First-principles data

[r²SCAN + spin-orbit coupling] skippenite (Bi2TeSe2) [No. 166] (remark: The undoped crystal's own electrons and holes change the coefficient by 10 μV/K or more up to 10¹⁹ per cm³ at 300 K, up to 10²⁰ at 600 K and up to 10²⁰ at 900 K, and the second set's often at heavier doping and lower temperature too. Those values, of which some even have their sign reversed, hang on the gap, and on giving electrons and holes the same relaxation time. r2SCAN usually makes a gap too narrow. HSE06 gives these bands a gap of 0.19 eV): intrinsic Seebeck coefficient at 300 K with DOS scattering = -158 μV/K, intrinsic Seebeck coefficient at 600 K with DOS scattering = -89 μV/K, intrinsic Seebeck coefficient at 900 K with DOS scattering = -62 μV/K